Computed values

Sr2LaSbO6 (R-3) / r2SCAN / effective mass of electrons: 0.47 mₑ
orthorhombic BaCu2Se2 (Pnma) / r2SCAN / effective mass of electrons: 0.28 mₑ